MACE-MPA-0 (machine-learned potential) predicts that GaAlNSb in Pmn21 (remark: doubtful: it relaxed to a cell whose proportions differ from the given one's by over 8%) has a conventional cell volume (8 atoms) of 159.4 Å³ and a volume per atom of 19.92 Å³. r2SCAN+rVV10 gives Rb2BaCrI6 in P21/c a conventional cell volume of 860.2 Å³, a number of atoms in the cell of 20 and a volume per atom of 43.01 Å³.